Q: What does DFT-r2SCAN give for Sr3Ga3Ge2SbO14 (P321, no. 150)?
A: The cell volume is 312.1 Å³ and the number of formula units Z is 1.

Task: estimate the PET-OMat-S (machine-learned potential) result for Zr4Pd2BiSb5 (I-42m).
Answer: unit cell volume (Z = 2) 553.8 Å³

Q: What does DFT-r2SCAN give for ordered NaMg0.5Zn0.5P (P-6m2, no. 187)?
A: The volume of the unit cell (6 atoms) is 125.3 Å³.

Q: What does DFT-PBE give for PrFe6Si6 (P6/mmm)?
A: The cell volume V (13 atoms) is 170.4 Å³.

Q: What does EAM (force field) give for γ′-TaCo3?
A: The cell volume is 49.33 Å³ and the number of atoms in the cell is 4.

Q: What does PET-MAD-S 1.6 (machine-learned potential) give for B2 HfRu?
A: The unit cell volume (Z = 1) is 33.98 Å³ and the volume per atom is 16.99 Å³.

Q: What does DFT-r2SCAN give for ordered Hg0.5Zn0.5F2 (Cmc2_1, no. 36)?
A: The volume of the conventional unit cell (24 atoms) is 307.7 Å³.

Q: What does PBE+D3(BJ) give for Sn2AsP (P4/mmm, no. 123)?
A: The unit cell volume is 89.14 Å³ and the number of formula units Z is 1.

Q: What does DFT-PBE give for A15 V3Sn?
A: The cell volume V (8 atoms) is 122.6 Å³.

Q: What does DFT-r2SCAN give for Zr5Tc (C2/m, no. 12)?
A: The cell volume V is 257.9 Å³ and the number of formula units Z is 2.

Q: What does DFT-PBE give for dinickel boride (Ni2B) (I4/mcm, no. 140)?
A: The unit-cell volume is 105.5 Å³, the number of formula units Z is 4 and the volume per atom is 8.794 Å³.

Task: estimate the PET-MAD-S 1.6 (machine-learned potential) result for KNa2SbI6 (P4/m, no. 83).
Answer: unit-cell volume (10 atoms) 452.4 Å³ and volume per atom 45.24 Å³

Task: estimate the r²SCAN+D3(BJ)-ATM result for hafnium oxide (HfO2) (P4_2/nmc, no. 137).
Answer: cell volume (Z = 2) 66.18 Å³

Q: What does DFT-PBE give for MnNiSi (F-43m, no. 216)?
A: The unit cell volume is 162.2 Å³ and the number of formula units Z is 4.

Q: What does PET-OMAD-S (machine-learned potential) give for Na2InBS4 (I-4)?
A: The cell volume V is 339.3 Å³ and the number of formula units Z is 2.

Q: What does r²SCAN+D4 give for BaMgAu2Zn2 (C2/m, no. 12)?
A: The conventional cell volume is 267.1 Å³ and the number of atoms in the cell is 12.

Task: estimate the LAK result for pyrite FeS2 (Pa-3).
Answer: unit cell volume 214.2 Å³ and number of atoms in the cell 12

Task: estimate the DFT-PBEsol result for ScPd5Al4 (P4/mmm, no. 123).
Answer: volume of the conventional unit cell (10 atoms) 147.2 Å³

Task: estimate the DFT-r2SCAN result for BaSrIn2P2 (Imma).
Answer: conventional cell volume 749.0 Å³ and number of formula units Z 4

Task: estimate the DFT-r2SCAN result for rubidium iodate (RbIO3) (I-43m, no. 217).
Answer: volume of the conventional unit cell 748.0 Å³ and number of formula units Z 8

Q: What does SevenNet-l3i5 (machine-learned potential) give for chalcopyrite silver aluminum sulfide (I-42d, no. 122)?
A: The volume of the unit cell (Z = 4) is 347.5 Å³.

Task: estimate the GFN1-xTB (tight binding) result for SiSn (Imm2, no. 44).
Answer: conventional cell volume 325.2 Å³ and number of formula units Z 6

Q: What does DFT-PBE give for RuCoPdSi6 (I4mm)?
A: The unit-cell volume is 268.1 Å³, the number of formula units Z is 2 and the volume per atom is 14.89 Å³.

Task: estimate the DFT-PBEsol result for rubidium calcium hydride (RbCaH3) (Pm-3m, no. 221).
Answer: cell volume V 89.36 Å³ and number of atoms in the cell 5